Computed values

AgS$_{4}$ [C2/m, #12] by r2SCAN+rVV10 -> electric field gradient (EFG) V$_{zz}$ at silver nuclei 11.4 ×10²¹ V/m², electric field gradient asymmetry η at the silver nucleus 0.24
Sc2Ni2Sn3 [Cmcm] by DFT (r2SCAN) -> electric field gradient (EFG) V$_{zz}$ at nickel nuclei -1.58 ×10²¹ V/m², electric field gradient asymmetry η at the nickel nucleus 0.73, Ni NQCC (absolute value) 6.20 MHz, highest nuclear quadrupole resonance frequency of nickel 3.37 MHz